[DFT-r2SCAN] AgNiTi4 in P4/mmm, No. 123: incompressibility = 131 GPa